Calculations on ordered Ga0.5Al0.5F3 (No. 148) (for T = 600 K) with r²SCAN yield a lattice thermal conductivity of 6.0 W/(m K), an isotopically pure lattice thermal conductivity of 6.0 W/(m K), a lattice thermal conductivity in 100 nm grains of 5.1 W/(m K), a lattice thermal diffusivity of 1.7 mm²/s, an isochoric heat capacity of 3.48 MJ/(m³ K) and a heat capacity weighted anharmonic linewidth percent of frequency of 3.5.
Calculations on VAs2O7 (No. 4) (for T = 300 K) with r2SCAN+U yield a lattice thermal conductivity (a) of 3.8 W/(m K), a lattice thermal conductivity (b) of 2.5 W/(m K) and a lattice thermal conductivity (c) of 3.0 W/(m K).
Calculations on neodymium hydride oxide (NdHO) (No. 129) (for T = 600 K) with r²SCAN yield a lattice thermal conductivity (a) of 6.4 W/(m K), a lattice thermal conductivity (b) of 6.4 W/(m K) and a lattice thermal conductivity (c) of 5.5 W/(m K).
Calculations on Ag2ZnF8 (P21/c) (at 300 K) with r²SCAN yield a lattice thermal conductivity of 1.8 W/(m K), an isotopically pure lattice thermal conductivity of 1.8 W/(m K), a lattice thermal conductivity in 100 nm grains of 1.5 W/(m K), a lattice thermal diffusivity of 0.68 mm²/s, an isochoric heat capacity of 2.62 MJ/(m³ K) and a heat capacity weighted anharmonic linewidth percent of frequency of 4.1.
Calculations on GdV(PO4)2 (C2) (at 300 K) with r2SCAN+U yield a lattice thermal conductivity of 3.3 W/(m K), an isotopically pure lattice thermal conductivity of 3.3 W/(m K), a lattice thermal conductivity in 100 nm grains of 2.5 W/(m K), a lattice thermal diffusivity of 1.4 mm²/s, an isochoric heat capacity of 2.28 MJ/(m³ K) and a heat capacity weighted anharmonic linewidth percent of frequency of 2.2.
With r2SCAN+U, we obtain for Mn2FeSbO6 (No. 14) (for T = 300 K) a lattice thermal conductivity of 3.3 W/(m K), an isotopically pure lattice thermal conductivity of 3.3 W/(m K), a lattice thermal conductivity in 100 nm grains of 2.7 W/(m K), a lattice thermal diffusivity of 1.1 mm²/s, an isochoric heat capacity of 3.01 MJ/(m³ K) and a heat capacity weighted anharmonic linewidth percent of frequency of 3.2.
With r2SCAN+rVV10, we obtain for Ba2SrBi2 (Cmc21) (at 300 K) a lattice thermal conductivity of 0.59 W/(m K), an isotopically pure lattice thermal conductivity of 0.59 W/(m K), a lattice thermal conductivity in 100 nm grains of 0.46 W/(m K), a lattice thermal diffusivity of 0.66 mm²/s, an isochoric heat capacity of 0.90 MJ/(m³ K) and a heat capacity weighted anharmonic linewidth percent of frequency of 3.2.
With r²SCAN, we obtain for TbBS3 (No. 33) (for T = 600 K) a lattice thermal conductivity of 1.1 W/(m K), an isotopically pure lattice thermal conductivity of 1.1 W/(m K), a lattice thermal conductivity in 100 nm grains of 0.92 W/(m K), a lattice thermal diffusivity of 0.55 mm²/s, an isochoric heat capacity of 2.01 MJ/(m³ K) and a heat capacity weighted anharmonic linewidth percent of frequency of 4.6.
With r2SCAN+rVV10, we obtain for 1T-PtS2 (P-3m1) (at 600 K) a lattice thermal conductivity of 40 W/(m K), an isotopically pure lattice thermal conductivity of 41 W/(m K), a lattice thermal conductivity in 100 nm grains of 20 W/(m K), a lattice thermal diffusivity of 19 mm²/s, an isochoric heat capacity of 2.14 MJ/(m³ K) and a heat capacity weighted anharmonic linewidth percent of frequency of 0.68.
With r²SCAN, we obtain for PdInF6 (No. 2) (for T = 300 K) a lattice thermal conductivity of 5.4 W/(m K), an isotopically pure lattice thermal conductivity of 5.4 W/(m K), a lattice thermal conductivity in 100 nm grains of 4.3 W/(m K), a lattice thermal diffusivity of 2.1 mm²/s, an isochoric heat capacity of 2.59 MJ/(m³ K) and a heat capacity weighted anharmonic linewidth percent of frequency of 3.7.
With r²SCAN, we obtain for MgAl2TeS6 (No. 15) (for T = 600 K) a lattice thermal conductivity of 1.6 W/(m K), an isotopically pure lattice thermal conductivity of 1.6 W/(m K), a lattice thermal conductivity in 100 nm grains of 1.2 W/(m K), a lattice thermal diffusivity of 0.84 mm²/s, an isochoric heat capacity of 1.85 MJ/(m³ K) and a heat capacity weighted anharmonic linewidth percent of frequency of 4.5.
Calculations on BaDy2MnO5 (Pnma) (at 600 K) with r2SCAN+U yield a lattice thermal conductivity of 1.9 W/(m K), an isotopically pure lattice thermal conductivity of 1.9 W/(m K), a lattice thermal conductivity in 100 nm grains of 1.7 W/(m K), a lattice thermal diffusivity of 0.68 mm²/s, an isochoric heat capacity of 2.80 MJ/(m³ K) and a heat capacity weighted anharmonic linewidth percent of frequency of 6.6.
With r²SCAN, we obtain for yttrium sulfofluoride (YSF) (No. 166) (for T = 600 K) a lattice thermal conductivity (a) of 3.1 W/(m K), a lattice thermal conductivity (b) of 3.1 W/(m K) and a lattice thermal conductivity (c) of 2.6 W/(m K).
With r2SCAN+U, we obtain for alpha-dinickel orthosilicate (for T = 300 K) a lattice thermal conductivity of 12 W/(m K), an isotopically pure lattice thermal conductivity of 13 W/(m K), a lattice thermal conductivity in 100 nm grains of 7.1 W/(m K), a lattice thermal diffusivity of 4.3 mm²/s, an isochoric heat capacity of 2.86 MJ/(m³ K) and a heat capacity weighted anharmonic linewidth percent of frequency of 1.3.
With r²SCAN, we obtain for Ca2GaRuO6 (No. 14) (for T = 600 K) a lattice thermal conductivity of 3.7 W/(m K), an isotopically pure lattice thermal conductivity of 3.7 W/(m K), a lattice thermal conductivity in 100 nm grains of 3.2 W/(m K), a lattice thermal diffusivity of 1.1 mm²/s, an isochoric heat capacity of 3.48 MJ/(m³ K) and a heat capacity weighted anharmonic linewidth percent of frequency of 4.7.
Calculations on Sr4RuO6 (No. 167) (for T = 300 K) with r²SCAN yield a lattice thermal conductivity (a) of 3.9 W/(m K), a lattice thermal conductivity (b) of 3.9 W/(m K) and a lattice thermal conductivity (c) of 5.0 W/(m K).
Calculations on monoclinic KGdW (for T = 300 K) with r²SCAN yield a lattice thermal conductivity of 1.8 W/(m K), an isotopically pure lattice thermal conductivity of 1.8 W/(m K), a lattice thermal conductivity in 100 nm grains of 1.6 W/(m K), a lattice thermal diffusivity of 0.78 mm²/s, an isochoric heat capacity of 2.35 MJ/(m³ K) and a heat capacity weighted anharmonic linewidth percent of frequency of 5.6. Measurements on KGdW2O8 (C2/c) find a thermal conductivity of 3.8 W/(m K) (undoped).
With r²SCAN, we obtain for clinopyroxene ZnSiO3 (C2/c) (at 600 K) a lattice thermal conductivity (a) of 1.6 W/(m K), a lattice thermal conductivity (b) of 1.4 W/(m K) and a lattice thermal conductivity (c) of 3.4 W/(m K).
With r2SCAN+U, we obtain for Ba2Co(AsO4)2 (No. 2) (for T = 600 K) a lattice thermal conductivity of 1.2 W/(m K), an isotopically pure lattice thermal conductivity of 1.2 W/(m K), a lattice thermal conductivity in 100 nm grains of 1.0 W/(m K), a lattice thermal diffusivity of 0.50 mm²/s, an isochoric heat capacity of 2.32 MJ/(m³ K) and a heat capacity weighted anharmonic linewidth percent of frequency of 7.9.
Calculations on YAgOTe (No. 129) (for T = 300 K) with r²SCAN yield a lattice thermal conductivity (a) of 2.2 W/(m K), a lattice thermal conductivity (b) of 2.2 W/(m K) and a lattice thermal conductivity (c) of 0.63 W/(m K).
With r2SCAN+U, we obtain for NiMnTi2O6 (No. 146) (for T = 600 K) a lattice thermal conductivity of 4.5 W/(m K), an isotopically pure lattice thermal conductivity of 4.5 W/(m K), a lattice thermal conductivity in 100 nm grains of 3.5 W/(m K), a lattice thermal diffusivity of 1.2 mm²/s, an isochoric heat capacity of 3.65 MJ/(m³ K) and a heat capacity weighted anharmonic linewidth percent of frequency of 5.2.
With r²SCAN, we obtain for calcium metatantalate (CaTa2O6) (No. 12) (for T = 600 K) a lattice thermal conductivity (a) of 3.5 W/(m K), a lattice thermal conductivity (b) of 5.8 W/(m K) and a lattice thermal conductivity (c) of 2.5 W/(m K).
With r²SCAN, we obtain for K2ZnSi2O6 (C2221) (at 300 K) a lattice thermal conductivity of 1.5 W/(m K), an isotopically pure lattice thermal conductivity of 1.5 W/(m K), a lattice thermal conductivity in 100 nm grains of 1.3 W/(m K), a lattice thermal diffusivity of 0.70 mm²/s, an isochoric heat capacity of 2.08 MJ/(m³ K) and a heat capacity weighted anharmonic linewidth percent of frequency of 3.3.
With r²SCAN, we obtain for Ca4As2S (No. 122) (for T = 600 K) a lattice thermal conductivity (a) of 1.0 W/(m K), a lattice thermal conductivity (b) of 1.0 W/(m K) and a lattice thermal conductivity (c) of 1.3 W/(m K).